First-principles data

According to r2SCAN meta-GGA, the (100) surface of RhZn13 (space group C2/m) (ending in Zn over 2 Zn) has an outer atoms move out from slab middle (Zn) of -0.26 Å.

At the r2SCAN+rVV10 level, LiCrP2Se6 (space group C2) shows a nearest neighbours (P–P) of 2.19 Å, a nearest neighbours (P–Se) of 2.20 Å, a nearest neighbours (Cr–Se) of 2.56 Å and a nearest neighbours (Li–Se) of 2.73 Å.

At the HSE06 hybrid DFT level, Cs4CdTe3 (space group #136) shows a calculated least direct gap of 2.35 eV.

At the PBEsol+DMFT level, TiVO4 (space group Pmn21) (on the lattice of VWO4) shows a largest lasting moment of a d shell in the paramagnet of 0.710 μB, a largest instantaneous moment of a d shell of 1.588 μB and a mass enhancement of the quasiparticles of 2.154.

At the r2SCAN meta-GGA level, Er5Si3 on Si(001), with segregated N shows an interface energy of -0.07 J/m².

At the r2SCAN+U+rVV10 level, Rb3Cu2VCl9 (space group #164) shows a mean Bader charge (Rb) of 0.87 e, a mean Bader charge (Cu) of 0.90 e, a mean Bader charge (V) of 1.76 e and a mean Bader charge (Cl) of -0.69 e.

At the r2SCAN+U level, CoNb2O6 (space group #60) (600 K) shows a median free path (heat carriers) of 13 nm, a median speed (heat carriers) of 3.2 km/s and a median lifetime (heat carriers) of 3.6 ps.

According to r2SCAN meta-GGA, Y2RuZn2 (space group #71) has a mean interband ε2 from 800 to 2500 nm of 35.

At the HSE06+SOC level, electrons in SrBi2Nb2O9 (space group #36) shows a highest power factor over relaxation time (300 K) of 8.6 ×10¹⁰ W/(m K² s), a highest power factor over relaxation time (600 K) of 18 ×10¹⁰ W/(m K² s) and a highest power factor over relaxation time (900 K) of 29 ×10¹⁰ W/(m K² s).

According to r2SCAN meta-GGA, NaLi3Pa2S6 (space group C2/m) has a states at the Fermi level per eV per atom of its element (Pa 6d) of 0.22, a states at the Fermi level per eV per atom of its element (Pa 5f) of 0.76 and a states at the Fermi level per eV per atom of its element (S 3p) of 0.017.

At the HSE06 with r2SCAN's spin-orbit shift level, the SnSe2/WSeS vdW heterojunction shows a calculated lower sheet's gap of 1.90 eV and a calculated upper sheet's gap of 1.45 eV.

At the r2SCAN meta-GGA level, CaMnSe2 (space group R-3m) shows a highest phonon frequency of 269 cm-1, a mean phonon frequency of 137 cm-1, a Debye temperature of the mean phonon frequency of 263 K, a widest phonon gap of 0 cm-1, a zero point energy of 25.5 meV/atom and an isochoric specific heat at 298 K of 0.379 J/(g K).

According to AM05, Ba2Pd (space group #139) has a lowest optical phonon at the zone centre (negative if imaginary) of 33.67 cm⁻¹.

According to r2SCAN meta-GGA, Zr3NiO (space group #63) (600 K) has a cubic forces at classical thermal displacements percent of harmonic of 22, a four phonon percent of heat carrying phonons scattering of 8 and a tunnelling percent of conductivity of 7.

According to r2SCAN meta-GGA, Ti8TaBi2 (space group #12) has a log moment slope with log volume of 2.76 and a hydrostatic bulk modulus of 111 GPa.

According to r2SCAN meta-GGA, La3CrWO6S3 (space group #176) (600 K) has a lattice thermal conductivity within one 100 nm grain (a) of 1.2 W/(m K), a lattice thermal conductivity within one 100 nm grain (b) of 1.2 W/(m K) and a lattice thermal conductivity within one 100 nm grain (c) of 2.5 W/(m K).

According to r2SCAN meta-GGA, Rb2GeTe3O12 (space group #166) has an energy of formation of -1.43 eV/atom.

At the HSE06 hybrid DFT level, Cs2KGdF6 (space group #87) shows a calculated least direct gap of 8.33 eV.

According to r2SCAN+rVV10, K2LaNpS4 (space group P2/m) has an energy above hull of 1 meV/atom, a cohesive energy of 4.98 eV/atom, a density of 4.33 g/cm³ and a formation energy with spin-orbit coupling of -2.026 eV/atom.

According to r2SCAN+rVV10 with HSE06 band edges, Ni on Sc's site in ScOCl (space group Pmmn) (remark: further charges may be stable) has a unpaired electrons (charge +1) of 0.00, a unpaired electrons (charge -1) of 2, a unpaired electrons (charge -2) of 1 and a unpaired electrons (charge -3) of 0.00.

According to r2SCAN+rVV10, CsLiCl2 (space group #15) has a bulk over shear modulus of 2.13, a longitudinal sound speed of 3.07 km/s, a transverse sound speed of 1.65 km/s, a mean sound speed of 1.84 km/s, a Debye temperature of 179 K and a minimum lattice thermal conductivity of 0.38 W/(m K).

According to r2SCAN meta-GGA, Sr4TiTa3O12 (space group #124) has a volume of 12.9 Å³/atom.

At the r2SCAN+rVV10 level, Zn9Ga4Te11 (space group #25) shows a shear modulus of 26 GPa and a Young's modulus of 65 GPa.

At the evGW0@r2SCAN level, SiGe5N8 (space group Pm) (+1.8% shear strain between [001] and [010]) shows a calculated band gap of 4.83 eV.